First-principles data

With LAK, we obtain for KIn(TeO3)2 (Pnma) a unit cell volume (40 atoms) of 670.4 Å³. With r2SCAN, we obtain for Ir5Ti4Mg (P4/mmm) a unit cell volume (Z = 1) of 149.2 Å³. With r²SCANh, we obtain for Ga19TlAs20 (I-4) a unit cell volume (Z = 2) of 1832 Å³ and a volume per atom of 22.90 Å³. Calculations on BeNaN (P63/mmc) with r2SCAN yield a unit cell volume of 59.40 Å³ and a number of atoms in the cell of 6. Calculations on Al4As2PSb (I-4) with PBEsol yield a unit cell volume of 378.1 Å³, a number of formula units Z of 2 and a volume per atom of 23.63 Å³. Calculations on Mo2TiSiC2 (P63/mmc) with HSE06 yield a unit cell volume (Z = 2) of 137.9 Å³. Calculations on Mn2As2O7 (P-31m) with r²SCAN+U yield a unit cell volume (Z = 1) of 160.5 Å³. Calculations on Mo2PtWS8 (P-6m2) with r²SCAN+D3(BJ)-ATM yield a unit cell volume (Z = 1) of 222.3 Å³. With PBEsol, we obtain for ZrWN (P31m) a unit cell volume (9 atoms) of 121.3 Å³ and a volume per atom of 13.48 Å³. Calculations on Gd2Co17 (R-3m) with r2SCAN yield a unit cell volume (hexagonal axes, Z = 3) of 719.9 Å³. With EAM (force field), we obtain for FeCo (Cmme) a unit cell volume of 90.97 Å³ and a number of formula units Z of 4. Calculations on Zr3HfC4 (Cmmm) with r2SCAN yield a unit cell volume of 206.8 Å³ and a number of formula units Z of 2. Calculations on NbScSb (I4/mmm) with r²SCAN+rVV10 yield a unit cell volume of 252.0 Å³ and a number of atoms in the cell of 12. With r²SCAN+rVV10, we obtain for SrTlNaCl6 (P-31c) a unit cell volume of 503.1 Å³ and a number of formula units Z of 2. Calculations on In (P63/mmc) with PBEsol yield a unit cell volume of 102.5 Å³ and a number of atoms in the cell of 4. Calculations on ZrRuCoSi2 (F222) with HSE06 yield a unit cell volume (60 atoms) of 856.3 Å³ and a volume per atom of 14.27 Å³. With r2SCAN, we obtain for NdMn4Al8 (I4/mmm) a unit cell volume (Z = 2) of 412.4 Å³. Calculations on Fe6PtPdNi2 (P4mm) with r2SCAN yield a unit cell volume (Z = 1) of 124.8 Å³. Calculations on Ni3NCl2I (Pm) with r2SCAN (remark: doubtful) yield a unit cell volume (Z = 1) of 138.8 Å³. With SevenNet-l3i5 (machine-learned potential), we obtain for GaIn3Te3Se (Immm) a unit cell volume of 461.6 Å³ and a number of formula units Z of 2. Calculations on zinc-blende GaN (F-43m) with r2SCAN yield a unit cell volume of 91.56 Å³ and a number of atoms in the cell of 8. With HSE06, we obtain for KCO2H (Cmcm) a unit cell volume (20 atoms) of 286.1 Å³. Calculations on LiCoF4 (P21/c) with r2SCAN (remark: not the ground state) yield a unit cell volume of 127.8 Å³ and a number of atoms in the cell of 12. With PBE+U, we obtain for Mn3CoCu2O8 (P2/c) a unit cell volume of 301.3 Å³ and a number of formula units Z of 2. Calculations on WSrN3 (P1) with r2SCAN yield a unit cell volume of 143.6 Å³ and a number of formula units Z of 2. Calculations on Cu2GdCs3S4 (R-3m) with r2SCAN yield a unit cell volume (hexagonal axes) of 1626 Å³, a number of formula units Z of 6 and a volume per atom of 27.10 Å³. Calculations on B-Ta2O5 (C2/c) with r²SCAN+rVV10 yield a unit cell volume (28 atoms) of 330.7 Å³ and a volume per atom of 11.81 Å³. With PBEsol, we obtain for polar orthorhombic HfO2 (Pca21) a unit cell volume of 132.2 Å³, a number of atoms in the cell of 12 and a volume per atom of 11.02 Å³. With r2SCAN, we obtain for Hf12C8Sb8Te (R3m) a unit cell volume (hexagonal axes, 87 atoms) of 1814 Å³. Calculations on Ru2NbTa5 (I4/mmm) with r²SCAN+SOC yield a unit cell volume of 268.6 Å³ and a number of formula units Z of 2. With r2SCAN, we obtain for Y4CSeS2 (P2/m) a unit cell volume of 166.9 Å³ and a number of formula units Z of 1. With r2SCAN, we obtain for GaAg (Pnma) a unit cell volume (8 atoms) of 139.6 Å³ and a volume per atom of 17.45 Å³.